{"formula": "AuNaSe2", "sg": "C2/m", "xc": "PET-OMAD-S (machine-learned potential)", "lowest optical phonon at the zone centre (negative if imaginary) [cm⁻¹]": 72.27}
{"formula": "PbCu2Te3", "sg": "Imm2", "xc": "DFT-PBEsol", "lowest optical phonon at the zone centre (negative if imaginary) [cm⁻¹]": 32.61}
{"formula": "Zr4Hf", "sg": "Immm", "case": "+2% biaxial strain parallel to (010)", "xc": "hybrid DFT (HSE06)", "lowest optical phonon at the zone centre (negative if imaginary) [cm⁻¹]": 63.60}
{"formula": "La4N3", "sg": "Pm-3m", "xc": "PET-MAD-S 1.6 (machine-learned potential)", "lowest optical phonon at the zone centre (negative if imaginary) [cm⁻¹]": 94.69}
{"formula": "Pt4MoZr", "sg": "Pmmm", "xc": "DFT-PBEsol", "lowest optical phonon at the zone centre (negative if imaginary) [cm⁻¹]": 73.52}
{"formula": "chalcopyrite SnCdSb2", "case": "-1.2% biaxial strain parallel to (100)", "xc": "PET-MAD-S 1.6+D3(BJ) (machine-learned potential)", "lowest optical phonon at the zone centre (negative if imaginary) [cm⁻¹]": 36.69}
{"formula": "CrRbS2", "sg": "R3m", "case": "+1% biaxial strain parallel to (10-10)", "xc": "DFT (r2SCAN)", "lowest optical phonon at the zone centre (negative if imaginary) [cm⁻¹]": 81.90}
{"formula": "ZnCdMgSe3", "sg": "P3m1", "xc": "DFT-PBEsol", "lowest optical phonon at the zone centre (negative if imaginary) [cm⁻¹]": 37.90}
{"formula": "Sc4In3N7", "sg": "R3m", "xc": "DFT (r2SCAN)", "lowest optical phonon at the zone centre (negative if imaginary) [cm⁻¹]": 67.23, "mean lattice thermal conductivity at 300 K [W/(m K)]": 9.870, "lattice thermal conductivity across the c axis at 300 K [W/(m K)]": 11.19, "mean lattice thermal conductivity at 300 K with a single isotope of each element [W/(m K)]": 9.878}
{"formula": "ScYO3", "sg": "P63/mmc", "xc": "r²SCAN+D3(BJ)", "lowest optical phonon at the zone centre (negative if imaginary) [cm⁻¹]": 92.32, "mean electronic relative permittivity": 3.948, "long-wavelength refractive index (mean over directions)": 1.987, "birefringence (extraordinary less ordinary index)": 0.012}
{"formula": "Zn4Hg2TeSSe4", "sg": "C2", "case": "applied [100]–[010] shear of +1.2%", "xc": "Stillinger-Weber (force field)", "lowest optical phonon at the zone centre (negative if imaginary) [cm⁻¹]": 62.79}
{"formula": "AlGa2As3", "sg": "P-3m1", "xc": "PET-MAD-S 1.6 (machine-learned potential)", "lowest optical phonon at the zone centre (negative if imaginary) [cm⁻¹]": 42.17}